Computed values

orthorhombic C$_{3}$H$_{5}$N$_{3}$O$_{2}$ (Pna2$_{1}$)
functional: HSE06
calculated band gap: 5.8 eV